- Cu5FePd4 (P4/mmm, no. 123): r2SCAN average imaginary part of the interband relative permittivity (800–2500 nm) 40
- RhRu4Y5 (P4/mmm, no. 123): r2SCAN shear modulus G 49.8 GPa, E 131 GPa, negative ratio of transverse to axial strain 0.32, ρ_calc 8.07 g/cc, B 119 GPa, universal elastic anisotropy (AU) 0.44
- CaGa2O4 (Fd-3m), at 300 K: r2SCAN lattice component of thermal conductivity (κl) 6.5 W/mK, lattice thermal conductivity κl in the absence of isotopic disorder 6.5 W/mK, lattice thermal conductivity at a grain size of 100 nm 4.5 W/mK, lattice thermal diffusivity 2.3 mm²/s, isochoric volumetric heat capacity 2.76 MJ/(m³ K), specific-heat-weighted anharmonic phonon linewidth in percent of frequency 4.8
- InRu5Sc4 (R-3m, no. 166), (01-18) surface plane: r2SCAN γ_surf 1.85 J m-2
- CsRbZn2P2 (P-3m1): LDA (remark: doubtful) electron band mass 0.36 m_0
- ordered HfSb0.5As0.5 (P6_3/mmc, no. 194), 121Sb Mössbauer effect: r2SCAN isomeric shift of Sb referred to InSb 1.75 mm/s, eQV_zz(Sb) 1.15 mm/s, principal EFG component Vzz at the Sb site -2.62 ×10²¹ V/m², Sb-site field-gradient asymmetry parameter 0.00
- BiIrS (P213): GW (G0W0 from r²SCAN) calculated band gap 1.26 eV
- Pd8PtZn2 (C2/m, no. 12): r2SCAN average imaginary part of the interband relative permittivity (800–2500 nm) 61